Calculated properties

At the HSE06 level, Ca2HfSnN4 (P2/m, no. 10) shows a calculated band gap of 2.26 eV.
According to HISS, CaCu2O3 (Pmmn, no. 59) (-1.5% uniaxial strain along [100]) has a calculated band gap of 0.00 eV.
According to HSEsol, RuCuAl2 (P4/mmm, no. 123) has a calculated band gap of 0.00 eV.
At the MS2 level, CuInF4 (P-43m) (at 4 GPa) shows a calculated band gap of 0.00 eV.